Simulation summary

| Compound | Space group | Case | Theory | Core-level shift excluding final-state screening [eV] |
|---|---|---|---|---|
| LaBi | Fm-3m | La 3d core level, reference: fcc lanthanum, in space group 225 | r2SCAN | 0.11 |
| Sc3TiO6 | P-1, triclinic | titanium 2p core state, reference: titanium, in space group 194 | r2SCAN | 1.04 |
| ZrVF6 | Fm-3m, cubic | vanadium 2p core state, reference: vanadium, in space group 229 | r2SCAN | -1.30 |
| Ca3Fe3N5 | P-1, triclinic | iron 2p core state, reference: LaFePO, in space group 129 | r2SCAN | 1.04 |
| LaYO3 | Ibca, orthorhombic | lanthanum 3d core state, reference: fcc lanthanum, in space group 225 | r2SCAN | -4.14 |